Computed values

V6ZnGa (Amm2) by DFT (r2SCAN) -> unit-cell volume 215.8 Å³, number of atoms in the cell 16, volume per atom 13.49 Å³